{"formula": "MgS2", "sg": "Pa-3, cubic", "xc": "HSE06 hybrid DFT", "theoretical E_gap [eV]": 3.67}
{"formula": "Mg2SbN3", "sg": "C2/m, monoclinic", "xc": "HSE06 hybrid DFT", "theoretical E_gap [eV]": 3.46}
{"formula": "Ca2ScSbO6", "sg": "P21/c", "xc": "DD-r2SCANH with spin-orbit coupling", "theoretical E_gap [eV]": 7.07}
{"formula": "Ag6Si2O7", "sg": "P2/c, monoclinic", "xc": "r2SCAN meta-GGA", "theoretical E_gap [eV]": 0.56}
{"formula": "Al6YBN8", "sg": "P3m1, trigonal", "xc": "DFT-LDA", "theoretical E_gap [eV]": 2.59}
{"formula": "Ca4AgAs", "sg": "P2/m", "xc": "HISS", "theoretical E_gap [eV]": 0.00}
{"formula": "Sn2FeLa6S14", "sg": "P3, trigonal", "xc": "HSE06 hybrid DFT", "theoretical E_gap [eV]": 2.63}
{"formula": "KLaMnWO6", "sg": "P21", "xc": "HSE06 hybrid DFT", "theoretical E_gap [eV]": 3.41}